Calculated properties

compound & space group & functional & result \\
\hline
Ce1 N1 P1 Zn1 & R$\bar{3}$m, No. 166 & r²SCAN & shear modulus 56.4 GPa; E 144 GPa; Poisson's ratio (μ) 0.27; ρ 6.04 g/cm^3; bulk modulus of elasticity 104 GPa; universal anisotropic index 0.09 \\
Au3 Pb1 Rb2 & Pmma, No. 51 & r²SCAN & shear modulus 11 GPa; E 30 GPa \\
Ir1 Te8 Ti3 & R$\bar{3}$m, No. 166 & r²SCAN+rVV10 & shear modulus 16.6 GPa; E 41.9 GPa; Poisson's ratio (μ) 0.26; ρ 6.82 g/cm^3; bulk modulus of elasticity 27.4 GPa; universal anisotropic index 1.5 \\
Ga1 Pd6 V1 & P4/mmm, No. 123 & r²SCAN & shear modulus 63.1 GPa; E 169 GPa; Poisson's ratio (μ) 0.34; ρ 10.8 g/cm^3; bulk modulus of elasticity 180 GPa; universal anisotropic index 1.3 \\
La1 Ni5 Si3 & Cmcm, No. 63 & r²SCAN & shear modulus 72.3 GPa; E 189 GPa; Poisson's ratio (μ) 0.30; ρ 6.84 g/cm^3; bulk modulus of elasticity 161 GPa; universal anisotropic index 0.56 \\
LiBeAl3Si33C36 & Cm & r²SCAN & shear modulus 194 GPa; E 449 GPa \\
Cu1 O2 Pt1 & Pmna, No. 53 & r²SCAN & shear modulus 48.7 GPa; E 134 GPa; Poisson's ratio (μ) 0.38; ρ 10.2 g/cm^3; bulk modulus of elasticity 175 GPa; universal anisotropic index 1.3 \\
Ba8Rh3Pd & R-3m & r²SCAN+rVV10 & shear modulus 6.6 GPa; E 16.8 GPa; Poisson's ratio (μ) 0.28; ρ 5.04 g/cm^3; bulk modulus of elasticity 10.2 GPa; universal anisotropic index 2.0 \\
Al1 Co1 Nb1 Ni1 & F$\bar{4}$3m, No. 216 & r²SCAN & shear modulus 83.0 GPa; E 217 GPa; Poisson's ratio (μ) 0.31; ρ 7.45 g/cm^3; bulk modulus of elasticity 189 GPa; universal anisotropic index 0.54 \\
Al1 Pd1 Y1 & Pnma, No. 62 & r²SCAN & shear modulus 33 GPa; E 89 GPa \\
Ca6 N1 P3 & R$\bar{3}$, No. 148 & r²SCAN+rVV10 & shear modulus 17.5 GPa; E 46.4 GPa; Poisson's ratio (μ) 0.33; ρ 2.23 g/cm^3; bulk modulus of elasticity 40.3 GPa; universal anisotropic index 2.0 \\
Ba2 Pd6 Sb1 Sn1 & C2/m, No. 12 & r²SCAN & shear modulus 26.8 GPa; E 71.0 GPa; Poisson's ratio (μ) 0.33; ρ 7.97 g/cm^3; bulk modulus of elasticity 62.7 GPa; universal anisotropic index 0.68 \\
Fe2 Mg8 O11 & P$\bar{3}$m1, No. 164 & r²SCAN & shear modulus 71 GPa; E 174 GPa \\
Al1 B1 Ta4 & P4/mcc, No. 124 & r²SCAN & shear modulus 136 GPa; E 336 GPa; Poisson's ratio (μ) 0.24; ρ 13.8 g/cm^3; bulk modulus of elasticity 215 GPa; universal anisotropic index 0.27 \\
FeCoZn2 & P4mm & r²SCAN & shear modulus 66.9 GPa; E 172 GPa; Poisson's ratio (μ) 0.29; ρ 8.14 g/cm^3; bulk modulus of elasticity 133 GPa; universal anisotropic index 1.7 \\
Ca1 Ga1 Rh3 Zn1 & P$\bar{6}$m2, No. 187 & r²SCAN & shear modulus 51.2 GPa; E 137 GPa; Poisson's ratio (μ) 0.33; ρ 7.91 g/cm^3; bulk modulus of elasticity 134 GPa; universal anisotropic index 0.44 \\